First-principles data

With r²SCAN+rVV10, we obtain for GaCd2CuTe4 (space group I-42m, no. 121) an average linear thermal expansion coefficient at 300 K of 7.6 ppm/°C, a mean αL (300–1000 K) of 7.9 ppm/°C, a mean linear CTE at 300 K (full QHA) of 8.0 ppm/°C, a mean Gruneisen coefficient γ(300 K) of 0.84, a thermal pressure slope αV·KT at 300 K of 1.1 MPa/K and a volumetric expansion from zero-point vibrations relative to the static lattice of 0.33 % of volume. Calculations on wurtzite CdTe (space group P63mc) with r²SCAN+rVV10 yield an average linear thermal expansion coefficient at 300 K of 4.5 ppm/°C, a mean αL (300–1000 K) of 4.8 ppm/°C, a mean linear CTE at 300 K (full QHA) of 4.8 ppm/°C, a mean Gruneisen coefficient γ(300 K) of 0.49, a thermal pressure slope αV·KT at 300 K of 0.57 MPa/K and a volumetric expansion from zero-point vibrations relative to the static lattice of 0.26 % of volume. In experiments on CdTe (F-43m), the linear thermal expansion coefficient is 4.9 10⁻⁶/K (300 K). In experiments on CdTe (zincblende, F-43m), the Grüneisen parameter is -0.85 (low-temperature limit, from thermal expansion). With r²SCAN+rVV10, we obtain for In4As3P (space group P-43m) an average linear thermal expansion coefficient at 300 K of 4.9 ppm/°C, a mean αL (300–1000 K) of 5.4 ppm/°C, a mean linear CTE at 300 K (full QHA) of 5.1 ppm/°C, a mean Gruneisen coefficient γ(300 K) of 0.65, a thermal pressure slope αV·KT at 300 K of 0.92 MPa/K and a volumetric expansion from zero-point vibrations relative to the static lattice of 0.32 % of volume.